{"compound": "BaI₂", "space_group": "P6̄2m", "system": "at 300 K", "method": "r2SCAN+rVV10", "phonon frequency below which 50% of the heat is carried for a grain size of 100 nm [cm-1]": 35, "phonon frequency below which 90% of the heat is carried for a grain size of 100 nm [cm-1]": 91}
{"compound": "BaCu2V2O8", "space_group": "I-42d", "method": "r2SCAN+U", "nearest-neighbour bond length d(V–O) [Å]": 1.67, "nearest-neighbour bond length d(Cu–O) [Å]": 1.93, "nearest-neighbour bond length d(Ba–O) [Å]": 2.75}
{"compound": "Sc₅CAs₂", "space_group": "Pbam", "method": "DFT-r2SCAN", "ε2^inter(3 eV)": 12, "ε2^inter(5 eV)": 8.7}
{"compound": "TaRhRu₂", "space_group": "I4̄m2", "method": "DFT (LDA)", "calculated band gap Eg [eV]": 0.00}
{"compound": "Li₄CoCrO₆", "space_group": "C2", "method": "r2SCAN+U", "valence band effective density of states Nv at 300 K [per cm³]": 5.1e+19, "valence-band separation Ev1 − Ev2 within the VBM spin channel [eV]": 0.43, "absolute VBM↑–VBM↓ separation [eV]": 0.63}
{"compound": "Mg₂TaVO₆", "space_group": "P2₁/m", "method": "r2SCAN+U shifted to the HSE06 gap", "refractive index along the b axis at 589 nm": 2.09, "589 nm refractive index along an indicatrix axis inclined at 24° to a": 2.10, "refractive index (589 nm, 25° from c)": 2.17}
{"compound": "C₂₄H₂₀Cl₂CuN₄O₄", "space_group": "P1̄", "method": "r2SCAN+rVV10", "magnetisation μ0M [T]": 0.022}
{"compound": "Ta3Fe2", "space_group": "I4/mmm", "method": "DFT-r2SCAN", "mean density of states in a window of roughly ±0.4 eV centred on EF [states/eV per atom]": 0.805, "spin polarization near EF [%]": -19.74, "largest local magnetic moment (spin contribution) [Bohr magnetons]": 2.377}
{"compound": "Sc₃WRu₄", "space_group": "R3̄m", "method": "DFT-r2SCAN", "nearest-neighbour bond length d(W–Ru) [Å]": 2.62, "nearest-neighbour bond length d(Sc–Ru) [Å]": 2.66}
{"compound": "Rb₃GdBr₂Cl₄", "space_group": "C2", "method": "DFT-HSE06", "calculated band gap Eg [eV]": 5.84}
{"compound": "Ti₅MnSb₂", "space_group": "I4/mcm", "method": "DFT-r2SCAN", "E_f [eV per atom]": -0.45}
{"compound": "CsPuMo2O8", "space_group": "P-3m1", "method": "DFT-r2SCAN", "energy above hull (E_hull) [meV/atom]": 23, "atomization energy per atom [eV per atom]": 5.68, "volumetric mass density [g/cm³]": 4.40, "ΔEf with SOC [eV per atom]": -2.495}
{"compound": "NaTiVS₄", "space_group": "Cm", "method": "DFT-r2SCAN", "effective electron mass at 2° to the c direction [m_0]": 0.51, "b-axis electron effective mass [m_0]": 1.2, "electron effective mass at 2° from the normal to the bc plane [m_0]": 5.7}
{"compound": "NaBa2AmO6", "space_group": "Fm-3m", "method": "DFT-HSE06", "calculated direct gap Eg^dir [eV]": 3.78, "calculated band gap in the presence of spin-orbit coupling [eV]": 3.40, "calculated SOC-corrected minimum direct gap [eV]": 3.40}
{"compound": "NiIr3O6", "space_group": "P2/m", "method": "r2SCAN+U", "B0 [GPa]": 234}
{"compound": "SrGaS₃", "space_group": "C2", "method": "DFT-r2SCAN", "volumetric mass density [g/cm³]": 3.52, "atomization energy per atom [eV per atom]": 4.09}
{"compound": "Cu2HfSe3", "space_group": "C2/m", "system": "holes", "method": "r2SCAN + SOC", "remark": "The undoped crystal's own electrons and holes change the coefficient by 10 μV/K or more up to 10¹⁸ per cm³ at 600 K and up to 10¹⁹ at 900 K, and the second set's often at heavier doping and lower temperature too. Those values, of which some even have their sign reversed, hang on the gap, and on giving electrons and holes the same relaxation time. r2SCAN usually makes a gap too narrow", "thermoelectric power at 900 K and a carrier density of 1e+18 cm⁻³ [μV/K]": -66, "thermoelectric power at 900 K and a carrier density of 1e+19 cm⁻³ [μV/K]": 398, "thermoelectric power at 900 K and a carrier density of 1e+20 cm⁻³ [μV/K]": 338, "thermoelectric power at 900 K and a carrier density of 1e+21 cm⁻³ [μV/K]": 161}
{"compound": "SrMn(SO₄)₂", "space_group": "R3̄", "system": "at 300 K", "method": "r2SCAN+U", "third-order force as a percentage of the second-order force for classical thermal displacements": 13, "four-phonon percentage of the total scattering rate of heat-carrying phonons": 17, "coherences' conductivity κC as a percentage of total lattice thermal conductivity": 22}
{"compound": "YFe2GaC", "space_group": "Cmcm", "method": "DFT-r2SCAN", "B0 [GPa]": 126}
{"compound": "V₃AlC", "space_group": "Cmcm", "method": "DFT-r2SCAN", "remark": "without LO-TO splitting", "highest Γ-point phonon frequency [cm-1]": 704}
{"compound": "Fe2VSi", "space_group": "Fm-3m", "method": "DFT-r2SCAN", "number of 3d electrons per iron atom in filled states": 7.0, "Fe 3d-band center vs. EF (occupied states) [eV]": -2.44, "number of 3d electrons per vanadium atom in filled states": 3.9, "V 3d-band center vs. EF (occupied states) [eV]": -2.89, "number of 3p electrons per silicon atom in filled states": 3.2, "Si 3p-band center vs. EF (occupied states) [eV]": -4.92}
{"compound": "Ba₂(CN₂)ICl", "space_group": "Cm", "method": "r2SCAN+rVV10", "electric field gradient Vzz at Cl [×10²¹ V/m²]": -1.32, "electric field gradient asymmetry η at the chlorine nucleus": 0.90, "modulus of the chlorine nuclear quadrupole coupling e²Qq/h [MHz]": 2.61, "position of the highest-frequency peak in the chlorine NQR spectrum [MHz]": 1.47}
{"compound": "K4AuI3", "space_group": "Cmmm", "method": "r2SCAN+rVV10", "E_f [eV per atom]": -1.30}
{"compound": "LiCuO₂", "space_group": "Pnma", "method": "r2SCAN, for its lowest face", "E_surf [J/m^2]": 0.38, "surface ionisation energy (IE) for this crystal face [eV]": 6.53}